Computed values

r²SCAN gives the (0001) surface of magnesium orthotellurate (Mg3TeO6) (R3) an E_surf of 1.05 J/m².